First-principles data

## InPbCsBrCl₅ [No. 1]
SevenNet-l3i5 (machine-learned potential) results
unit cell volume: 355.8 Å³
number of atoms in the cell: 9

## Sn₂C₃Si₃ [No. 156]
RPBE results
unit cell volume (8 atoms): 131.6 Å³

## ZrIn₂Br₆ [No. 148]
r²SCAN+rVV10 results
unit cell volume (hexagonal axes, 27 atoms): 861.7 Å³
volume per atom: 31.91 Å³

## Sn₈AuNi [No. 21]
SevenNet-0 (machine-learned potential) results
unit cell volume: 495.1 Å³
number of atoms in the cell: 20